DFT results

* laihunite (Fe3Si2O8): r²SCAN+U frequency-pressure slope of the highest phonon mode 3.5 cm-1/GPa, mode Grüneisen parameter γ of the highest optical phonon 0.42, lowest Grüneisen parameter among modes from 50 cm-1 upward -0.05, modulus of volume elasticity 125 GPa
* hexagonal sodium chromium sulfide Na6CrS4 [No. 186]: DFT-r2SCAN magnetization M 0.36 Bohr magnetons per atom